r2SCAN gives In on InAlP₂(110) an interfacial energy γ of 0.410 J/m2.
r2SCAN gives YPt₃ on Ge(001) an interfacial energy γ of -0.09 J/m2.
r2SCAN predicts that CrB on AlGaN2(10-10) has an interfacial energy γ of 3.06 J/m2.
r2SCAN gives CaSi on Si(001), with segregated N an interfacial energy γ of 0.28 J/m2.
r2SCAN predicts that V₃B₂ on β-Ga₂O₃(010) has an interfacial energy γ of 2.11 J/m2.
r2SCAN predicts that AuGa on InAlAs₂(110) has an interfacial energy γ of 0.59 J/m2.
r2SCAN gives Ni2P on GaN(10-10) an interfacial energy γ of 1.36 J/m2.
r2SCAN gives ErAs on 3C-SiC(001) an interfacial energy γ of 2.39 J/m2.
r2SCAN gives Sc on α-Ga2O3(0001) an interfacial energy γ of -8.53 J/m2.
r2SCAN gives WGe₂ on c-BN(110) an interfacial energy γ of 4.13 J/m2.
r2SCAN gives Hf₄CuSi₄ on Si(111) an interfacial energy γ of -0.05 J/m2.
r2SCAN gives Sr on InGaP₂(110) an interfacial energy γ of -1.90 J/m2.